DFT results

r²SCAN predicts that Hf2NiRuSb2 (I-42d) has a position of the strongest infrared absorption band of 213 cm-1, an integrated intensity of the strongest infrared absorption band of 1009 km/mol, an IR intensity summed over all modes of 2165 km/mol and a highest polar LO phonon frequency of 254 cm-1.
HSE06 predicts that CuGaI3Br (P1) has a calculated bandgap energy of 2.99 eV.
HSE06 gives Sn3Pb3S2Te4 (Pm) (-0.5% uniaxial strain along [100]) a calculated bandgap energy of 0.34 eV.
r²SCAN gives LiMo2O5(AsO4) (Pmmn) a ΔE_hull of 19 meV per atom, a cohesive energy of 5.09 eV/atom and a density ρ of 3.77 g/cm³.